crystal; method; Curie temperature [K]; mean-field ordering temperature [K]; asymptotic Curie temperature [K]; energy width of the spin-wave spectrum [meV]; expt.
CsCl-type TiCo; DFT-r2SCAN; 605; 758; 758; 685; Curie-Weiss temperature = -440 K